DFT results

r2SCAN run on rhombohedral LiPbF₃ (space group R3c, no. 161) finished: conventional cell volume (hexagonal axes, Z = 6) = 368.1 Å³
PBEsol run on cubic Ir₃Rh (space group Pm3̄m, no. 221) finished: cell volume (Z = 1) = 55.69 Å³
PBE run on tetragonal LuTaO₄ (space group P4/nbm, no. 125) finished: volume of the conventional unit cell = 133.6 Å³, number of atoms in the cell = 12, volume per atom = 11.13 Å³
LAK run on RbAlO2 (space group Fd-3m) finished: unit-cell volume (32 atoms) = 519.0 Å³
r2SCAN run on MnP-type NiGe finished: cell volume V = 106.4 Å³, number of formula units Z = 4, volume per atom = 13.29 Å³
r2SCAN+rVV10 run on monoclinic C₁₄H₁₀CoN₈O₂ (space group C2/m, no. 12) finished: unit cell volume (70 atoms) = 773.5 Å³
r2SCAN run on tetragonal CdS (space group P4₂/mnm, no. 136) finished: unit cell volume = 213.9 Å³, number of formula units Z = 4, volume per atom = 26.73 Å³
r2SCAN+U run on tetragonal KU₂O₆ (space group P4/nmm, no. 129) finished: volume of the conventional unit cell = 303.5 Å³, number of atoms in the cell = 18
r2SCAN run on orthorhombic Ta₃N₅ finished: cell volume (32 atoms) = 409.0 Å³, volume per atom = 12.78 Å³
HSE06 run on trigonal Al₂WO₆ (space group P3̄1m, no. 162) finished: unit cell volume (9 atoms) = 83.18 Å³
r2SCAN run on ThCu2Bi2 (space group P-3m1) finished: cell volume = 126.5 Å³, number of atoms in the cell = 5
rMS-RPBEl run on tetragonal SnSe₂ (space group I4/mcm, no. 140) finished: cell volume = 313.5 Å³, number of atoms in the cell = 12
LAK run on TiO₂-II finished: cell volume = 125.9 Å³, number of atoms in the cell = 12
LDA run on PbBr2 (space group P63mc) finished: conventional cell volume = 195.4 Å³, number of formula units Z = 2
PBEsol run on Ba2CuAl2 (space group R-3m) finished: cell volume (hexagonal axes) = 474.5 Å³, number of formula units Z = 3
r2SCAN run on triclinic Bi₆RuO₁₂ (space group P1̄, no. 2) finished: volume of the unit cell = 284.8 Å³, number of atoms in the cell = 19
r2SCAN+D3(BJ) run on BiSbS3 (space group Cm) finished: unit-cell volume = 756.5 Å³, number of formula units Z = 6
r2SCAN+rVV10 run on rhombohedral Cs₄Nb₂₀S₄₁ (space group R3m, no. 160) finished: unit cell volume (hexagonal axes) = 5004 Å³, number of formula units Z = 3
HSEsol run on tetragonal NaMgSb (space group P4/nmm, no. 129) finished: conventional cell volume (Z = 2) = 161.3 Å³
OFR2 run on tetragonal CdAs₂ (space group I4₁22, no. 98) finished: cell volume V = 297.5 Å³, number of formula units Z = 4, volume per atom = 24.79 Å³
r2SCAN run on monoclinic SnGe₅Te₆ (space group P2/m, no. 10) finished: unit cell volume (12 atoms) = 330.5 Å³
r2SCAN run on W2Cr3Fe (space group Amm2) finished: conventional cell volume = 156.1 Å³, number of formula units Z = 2, volume per atom = 13.01 Å³
MACE-MPA-0 (machine-learned potential) run on trigonal CaBe₂P₂ (space group P3̄m1, no. 164) finished: volume of the conventional unit cell (5 atoms) = 80.09 Å³
EAM (force field) run on cubic ZrFe₅ (space group F4̄3m, no. 216) finished: volume of the unit cell = 304.1 Å³, number of atoms in the cell = 24
r2SCAN+rVV10 run on MnNi4Be2Bi (space group P4/nmm) finished: cell volume = 201.0 Å³, number of atoms in the cell = 16, volume per atom = 12.56 Å³
r2SCAN run on rhombohedral Ga₆AlSb₇ (space group R3m, no. 160) finished: cell volume V (hexagonal axes, Z = 3) = 1215 Å³
r2SCAN run on rhombohedral Cr₆SnSi (space group R3̄, no. 148) finished: cell volume V (hexagonal axes) = 298.4 Å³, number of formula units Z = 3, volume per atom = 12.43 Å³
r2SCAN run on NiPd5As4 (space group C2/m) finished: volume of the conventional unit cell = 322.4 Å³, number of atoms in the cell = 20
r2SCAN run on γ''-NbNi₃ (space group I4/mmm, no. 139) finished: cell volume (Z = 2) = 96.40 Å³
r2SCAN+rVV10 run on monoclinic Ga₂ZrF₆ (space group C2/m, no. 12) finished: volume of the conventional unit cell = 308.5 Å³, number of atoms in the cell = 18, volume per atom = 17.14 Å³
SOGGA11 run on VCu3 (space group P63/mmc) (remark: not the ground state) finished: volume of the conventional unit cell = 107.7 Å³, number of atoms in the cell = 8
PBEsol run on BaMgPtGe2 (space group I-4m2) finished: cell volume V (Z = 2) = 215.2 Å³